Computed values

BaAl2SnO6 in P4/mmm, no. 123 was studied in AM05, where its cell volume V (10 atoms) equals 108.1 Å³.
WNiAl2 in Fm-3m, no. 225 was studied in r²SCAN, where its cell volume V (16 atoms) equals 218.3 Å³.
Within r²SCAN, Bi2MgTiO6 (bismuth magnesium titanate) in P2_1/c, no. 14 is found to have a cell volume V (20 atoms) of 241.0 Å³.
Mg2SnZrO6 in I4/m, no. 87 was studied in r²SCAN, where its cell volume V (Z = 2) equals 242.9 Å³.
Within PBE, Ba2Pb in Pnma, no. 62 is found to have a cell volume V (12 atoms) of 550.7 Å³.
Ca2NiGa3Al4 in P-4m2, no. 115 was studied in WC, where its cell volume V (Z = 1) equals 189.3 Å³.
Rb2TaNbO6 in Pm, no. 6 was studied in MACE-MPA-0+D3(BJ) (machine-learned potential), where its cell volume V (10 atoms) equals 136.9 Å³.
ordered Ta0.4Nb0.6N in P-6m2, no. 187 was studied in PET-OMat-S (machine-learned potential), where its cell volume V (10 atoms) equals 110.4 Å³.